DFT results

Task: estimate the r2SCAN+D3(BJ) result for 1T''-VTe2 [C2/m] (+2% biaxial strain in the (010) plane).
Answer: volume 25.0 Å³/atom